formula  space group  theory  result
Sr₆ZrO₈  Fm3̄m  MACE-MPA-0 (machine-learned potential)  modulus of rigidity (Hill average) 52.27 GPa; Hill Young's modulus E_H 128.4 GPa; elastic stiffness coefficient c11 147.9 GPa; elastic stiffness coefficient c12 44.49 GPa; elastic stiffness coefficient c44 52.66 GPa; Poisson's ratio (Voigt–Reuss–Hill average) 0.229
Mn₂V₃O₈  Pca2₁  r²SCAN+U  largest atomic magnetic moment 4.10 Bohr magnetons; saturation magnetic polarisation J_s 1.05 T; energy by which FM order is favored over the best competing order 1 meV per magnetic atom
LiGdPtSn  F4̄3m  r²SCAN  net magnetic moment μ 0.0 μB/atom
IrCuSn₄  P4/mmm  r²SCAN  ρ_ab (phonon-limited, 300 K) 20.83 uOhm cm; c-axis resistivity due to electron-phonon scattering at 300 K 13.99 uOhm cm; total EPC strength λ 0.387; mean free path of electrons at 300 K 10.01 nm